Computed values

r²SCAN+rVV10 predicts that GeSiH2Cl6 (space group P3, trigonal) has a total magnetic moment of 0.00 μB per formula unit.

r²SCAN+U gives Mn2O(PO4)2 (space group Pnma) a magnetic moment per formula unit of 0.00 μB.

DFT-PBE predicts that YFeO3 (yttrium iron oxide) (space group Pm-3m, cubic) (remark: another spin order may be lower) has a net magnetic moment of 2.64 μB per formula unit.

DFT-HSE06 predicts that GaAs (gallium arsenide) has a magnetic moment of 0.00 μB/formula unit.

DFT-PBEsol gives VSiCSn (space group P3m1, trigonal) (remark: another spin order may be lower) a net moment per formula unit of 3.07 μB.

DFT-r2SCAN predicts that aluminate sodalite Ca4Al6O12Te has a net moment of 0.00 μB/formula unit.

DFT-r2SCAN predicts that Au2InSn2Si3 (gold indium tin silicide) (space group C2/m, monoclinic) has a magnetic moment of 0.00 μB per formula unit.

r²SCAN+rVV10 predicts that Sc2InCl5F2 (space group C2/m) has a total spin moment of 0.00 μB per formula unit.